## CaBi2Sb in P4/mmm, #123
r2SCAN+rVV10 results
energy above hull: 126 meV/atom
cohesive energy: 2.95 eV/atom
states at Fermi level: 0.41 per eV per atom
unenhanced Sommerfeld coefficient: 3.92 mJ/(mol K²)
density: 8.24 g/cm³
formation energy with spin-orbit coupling: -0.411 eV/atom

## ScMgRh2 in P4/mmm
DFT (r2SCAN) results
energy above hull: 0.0 meV/atom
cohesive energy: 4.99 eV/atom
states at Fermi level: 0.35 per eV per atom
unenhanced Sommerfeld coefficient: 3.28 mJ/(mol K²)
density: 7.34 g/cm³

## ScIr2Si in Cmcm, #63
DFT (r2SCAN) results
energy above hull: 123 meV/atom
cohesive energy: 6.67 eV/atom
states at Fermi level: 0.64 per eV per atom
unenhanced Sommerfeld coefficient: 6.08 mJ/(mol K²)
density: 12.44 g/cm³
formation energy with spin-orbit coupling: -0.924 eV/atom

## La5In2 in C2/c, #15
DFT (r2SCAN) results
energy above hull: 43 meV/atom
cohesive energy: 3.89 eV/atom
states at Fermi level: 1.04 per eV per atom
unenhanced Sommerfeld coefficient: 17.15 mJ/(mol K²)
density: 6.54 g/cm³

## Hf2CoNi6 in C2/m
DFT (r2SCAN) results
energy above hull: 62 meV/atom
cohesive energy: 5.42 eV/atom
states at Fermi level: 0.78 per eV per atom
unenhanced Sommerfeld coefficient: 16.56 mJ/(mol K²)
density: 11.34 g/cm³
formation energy with spin-orbit coupling: -0.386 eV/atom

## BaSiAs3 in P1
r2SCAN+rVV10 results
energy above hull: 101 meV/atom
cohesive energy: 3.82 eV/atom
states at Fermi level: 0.18 per eV per atom
unenhanced Sommerfeld coefficient: 2.15 mJ/(mol K²)
density: 4.72 g/cm³

## Tl2SrCu2F7 in I4/mmm, #139
DFT (r2SCAN) results
energy above hull: 89 meV/atom
cohesive energy: 3.98 eV/atom
states at Fermi level: 0.17 per eV per atom
unenhanced Sommerfeld coefficient: 4.8 mJ/(mol K²)
density: 6.91 g/cm³
formation energy with spin-orbit coupling: -2.292 eV/atom

## ScNiAl2 in Cmcm, #63
DFT (r2SCAN) results
energy above hull: 0.0 meV/atom
cohesive energy: 4.65 eV/atom
states at Fermi level: 0.40 per eV per atom
unenhanced Sommerfeld coefficient: 3.80 mJ/(mol K²)
density: 4.15 g/cm³

## ScAlB3 in Cmcm, #63
DFT (r2SCAN) results
energy above hull: 30 meV/atom
cohesive energy: 5.83 eV/atom
states at Fermi level: 0.21 per eV per atom
unenhanced Sommerfeld coefficient: 2.45 mJ/(mol K²)
density: 3.50 g/cm³

## Ti2CuN in Cmcm, #63
DFT (r2SCAN) results
energy above hull: 5 meV/atom
cohesive energy: 5.61 eV/atom
states at Fermi level: 0.45 per eV per atom
unenhanced Sommerfeld coefficient: 4.24 mJ/(mol K²)
density: 5.99 g/cm³

## Sc4CoNi2Ir in R-3m
DFT (r2SCAN) results
energy above hull: 10 meV/atom
cohesive energy: 5.26 eV/atom
states at Fermi level: 0.46 per eV per atom
unenhanced Sommerfeld coefficient: 8.64 mJ/(mol K²)
density: 7.10 g/cm³
formation energy with spin-orbit coupling: -0.599 eV/atom

## Sc6RuAs2 in P-62m, #189
DFT (r2SCAN) results
energy above hull: 18 meV/atom
cohesive energy: 4.91 eV/atom
states at Fermi level: 0.69 per eV per atom
unenhanced Sommerfeld coefficient: 14.58 mJ/(mol K²)
density: 4.77 g/cm³